First-principles data

compound; method; mass density [g/cm3]; number of atoms per unit volume [atoms/nm³]; mean cation co-ordination number
amorphous Si42Y35Al23 oxide; a learned potential; 3.505; 74.782; 4.974